First-principles data

Calculations on Lu5In5Te8Se2 (R-3m) (gap: HSE06, wavelength: 365, period: 100, width: 30, height: 120) with Meep, on r²SCAN with the gap of HSE06 yield a wire-grid polarisation extinction ratio for 365 nm light of 48.1 dB and a wire grid polarizer transmission (365 nm) of 65 %.